DFT results

vanadium(V) oxide [#12], O vacancy, Wyckoff position 4i (0.15, 0, 0.48) / r2SCAN+rVV10 with HSE06 band edges (remark: further charges may be stable) / trap level Et − Ev (+2/+1): 2.52 eV / trap depth Ec − Et (+2/+1): 0.61 eV